{"compound": "monoclinic OsSbSe", "space_group": "P2₁/c", "method": "r2SCAN+rVV10", "unit-cell volume [Å³]": 239.5, "number of formula units Z": 4, "volume per atom [Å³]": 19.96}
{"compound": "trigonal Ba₂SbNbSe₆", "space_group": "P3̄m1", "method": "PET-MAD-S 1.6 (machine-learned potential)", "unit-cell volume [Å³]": 297.1, "number of atoms in the cell": 10, "volume per atom [Å³]": 29.71}
{"compound": "rhombohedral SrCaO₂", "space_group": "R3̄m", "method": "rigid-ion Morse (force field)", "unit-cell volume (hexagonal axes) [Å³]": 182.4, "number of formula units Z": 3}
{"compound": "trigonal Ga₃AlPAs₃", "space_group": "P3m1", "method": "GFN1-xTB (tight binding)", "unit-cell volume [Å³]": 184.0, "number of atoms in the cell": 8, "volume per atom [Å³]": 23.00}
{"compound": "tetragonal Sr₂AlBiO₆", "space_group": "I4/m", "method": "OFR2", "unit-cell volume (Z = 2) [Å³]": 250.7}
{"compound": "SnCSi", "space_group": "P3m1", "method": "DFT (LDA)", "unit-cell volume [Å³]": 98.59, "number of atoms in the cell": 6, "volume per atom [Å³]": 16.43}
{"compound": "Sn6PbSi3", "space_group": "R3m", "method": "DFT-r2SCAN", "unit-cell volume (hexagonal axes, Z = 3) [Å³]": 929.7}
{"compound": "monoclinic AuV₂Se₄", "space_group": "Cm", "method": "r2SCAN+rVV10", "unit-cell volume (Z = 2) [Å³]": 278.0}
{"compound": "Mg3Mn3Se2Te4", "space_group": "P3m1", "method": "DFT-HSE06", "unit-cell volume [Å³]": 369.3, "number of atoms in the cell": 12}
{"compound": "tetragonal barium titanate", "method": "HISS", "unit-cell volume [Å³]": 63.55, "number of atoms in the cell": 5, "volume per atom [Å³]": 12.71}
{"compound": "Y6Co4NiPd", "space_group": "I4/mmm", "method": "PET-OMat-S (machine-learned potential)", "unit-cell volume (Z = 2) [Å³]": 465.7}
{"compound": "rhombohedral NiFe₂TiO₆", "space_group": "R3", "method": "DFT-HSE06", "unit-cell volume (hexagonal axes, 30 atoms) [Å³]": 291.9}
{"compound": "tetragonal WMoO₆", "space_group": "P4/mmm", "method": "PET-OMAD-S (machine-learned potential)", "unit-cell volume [Å³]": 109.7, "number of formula units Z": 1}
{"compound": "W3Te4", "space_group": "P63/m", "method": "PET-MAD-S 1.6 (machine-learned potential)", "unit-cell volume (Z = 2) [Å³]": 342.5}
{"compound": "tetragonal NbMo₂", "space_group": "P4/nmm", "method": "DFT-r2SCAN", "unit-cell volume [Å³]": 98.28, "number of formula units Z": 2}
{"compound": "NaLiNb2O6", "space_group": "R3", "method": "DFT (LDA)", "unit-cell volume (hexagonal axes) [Å³]": 330.5, "number of formula units Z": 3, "volume per atom [Å³]": 11.02}
{"compound": "fluorite-type cobalt disilicide", "space_group": "Fm3̄m", "method": "vdW-DF-cx", "unit-cell volume (12 atoms) [Å³]": 153.6, "volume per atom [Å³]": 12.80}
{"compound": "Ag2SiTe3", "space_group": "Cmc21", "method": "PET-OMat-S (machine-learned potential)", "unit-cell volume (Z = 4) [Å³]": 751.0}
{"compound": "monoclinic La₃Y₂Ta₂O₁₂", "space_group": "Cm", "method": "DFT-HSE06", "unit-cell volume [Å³]": 554.5, "number of atoms in the cell": 38, "volume per atom [Å³]": 14.59}
{"compound": "LaAlGa2O6", "space_group": "R-3", "method": "DFT-r2SCAN", "unit-cell volume (hexagonal axes, Z = 3) [Å³]": 372.6, "volume per atom [Å³]": 12.42}
{"compound": "trigonal Cd₃ZnTe₄", "space_group": "P3m1", "method": "Stillinger-Weber (force field)", "unit-cell volume (8 atoms) [Å³]": 259.5, "volume per atom [Å³]": 32.43}
{"compound": "VCr3", "space_group": "Immm", "method": "r2SCAN+rVV10", "unit-cell volume (8 atoms) [Å³]": 93.02, "volume per atom [Å³]": 11.63}
{"compound": "tetragonal YSbTe", "space_group": "P4/nmm", "method": "r2SCAN+rVV10", "unit-cell volume (6 atoms) [Å³]": 167.6, "volume per atom [Å³]": 27.93}
{"compound": "hexagonal europium(II) fluoride", "space_group": "P6₃/mmc", "method": "DFT-r2SCAN", "unit-cell volume [Å³]": 83.64, "number of formula units Z": 2}